La$_2$Zn$_4$AlSi$_3$ [P$\bar{4}$m2] / r2SCAN meta-GGA / field gradient Vzz (La) 5.48 ×10²¹ V/m² / field gradient's asymmetry (La) 0.56 / quadrupole coupling size (La) 27.3 MHz / highest NQR line (La) 5.66 MHz / field gradient Vzz (Al) -3.24 ×10²¹ V/m² / field gradient's asymmetry (Al) 0.00
amorphous Si2N2O, Si on N's site, mean over sites / HSE06 hybrid DFT (remark: this method missed its lab check in oxides; a learned potential made the glass; only 3 of 6 sites gave a value; often inside a band) / vertical level above valence band (charge +1 to +2) -0.42 eV / vertical level below conduction band (charge +1 to +2) 5.22 eV
MnTeS [P2/m] / r2SCAN+rVV10 / plasma frequency 3.52 eV / rms Fermi velocity 5.84 ×10⁵ m/s / resistivity times mean free path 25.2 ×10⁻¹⁶ Ω m² / lowest plasma frequency 2.25 eV / highest plasma frequency 4.56 eV / resistivity times mean free path along best axis 16.4 ×10⁻¹⁶ Ω m²
Pt$_5$S$_4$ [P2$_1$/c] / r2SCAN meta-GGA / bulk modulus 164 GPa
YCuSnSe3 [P21/m] / r2SCAN meta-GGA / mean Bader basin volume (Y) 15.0 Å³ / mean Bader basin volume (Cu) 14.6 Å³ / mean Bader basin volume (Sn) 25.2 Å³ / mean Bader basin volume (Se) 31.0 Å³
LiYS$_2$ [I4$_1$/amd], biaxially strained by +0.8% in the (001) plane / DFT-LDA / volume 19.4 Å³/atom
NiPdPt$_4$ [P4/mmm] / r2SCAN meta-GGA / nearest neighbours (Ni–Pt) 2.60 Å / nearest neighbours (Pd–Pd) 2.75 Å / nearest neighbours (Pt–Pt) 2.75 Å
AgBiOF$_2$ [Cmcm] / r2SCAN meta-GGA / elastic constant (C11) 136 GPa / elastic constant (C12) 57.4 GPa / elastic constant (C13) 68.1 GPa / elastic constant (C22) 80.6 GPa / elastic constant (C23) 55.3 GPa / elastic constant (C33) 146 GPa
diamminemagnesium chloride [C2/m] / r2SCAN+rVV10 / nearest neighbours (N–H) 1.02 Å / nearest neighbours (Mg–N) 2.14 Å / nearest neighbours (H–Cl) 2.48 Å
Mo$_2$AlRh [I4/mmm] / MACE-MPA-0 (machine-learned potential) / formation energy -0.31 eV/atom
Cs2O2 [Immm], F on O's site, in the growth that favours it most / r2SCAN+rVV10 with HSE06 band edges (remark: further charges may be stable) / formation energy with Fermi level in mid gap 0.62 eV
PbCuAs$_2$O$_7$ [P2$_1$/c] / r2SCAN meta-GGA / volume 13.9 Å³/atom
Y2ScN2Cl [P63/mmc] / r2SCAN meta-GGA / density 5.03 g/cm³ / energy above competing phases 158 meV/atom / cohesive energy 5.69 eV/atom / states at Fermi level 0.30 per eV per atom
delafossite AgRhO2 [R-3m] / r2SCAN meta-GGA / highest polar longitudinal frequency 642 cm-1
AgTiVO$_5$ [C2/c] / r2SCAN meta-GGA / mean Bader charge (Ag) 0.77 e / mean Bader charge (Ti) 2.39 e / mean Bader charge (V) 2.28 e / mean Bader charge (O) -1.09 e
Nb$_3$IrPd$_2$ [P4/mmm] / GGA-PBEsol / elastic constant C33 377.7 GPa / elastic constant C44 129.3 GPa / Poisson's ratio (Hill average) 0.324 / longitudinal speed of sound in a polycrystal 5.420 km/s / transverse speed of sound in a polycrystal 2.764 km/s / elastic Debye temperature 368.2 K